First-principles data

Calculations on a (11-20)-oriented Cd$_3$MgSeTe$_3$ surface in P3m1 (4.5 Å thick film) with HSE06 yield a surface ionization potential of 6.27 eV.
Calculations on La2YAs3 in P-3m1 with r2SCAN+rVV10 yield a G of 47.9 GPa, a Young's modulus of elasticity of 119 GPa, a Poisson's ratio (μ) of 0.24, a density of 5.90 g/cm^3, a bulk modulus of elasticity of 75.2 GPa and a universal elastic anisotropy (A$_U$) of 0.71.